Computed values

Crystal; Symmetry; Functional; Result
CaSe3; Pmm2; SevenNet-0 (machine-learned potential); unit cell volume (4 atoms) 103.9 Å³
cristobalite-type BPO4; I-4; DFT (r2SCAN); unit cell volume (12 atoms) 126.1 Å³